Computed values

Task: estimate the revPBE+D3 result for inverse spinel CuFe2O4 in Imma, No. 74 (remark: D3 may have made this false).
Answer: cell volume V (28 atoms) 293.4 Å³ and volume per atom 10.48 Å³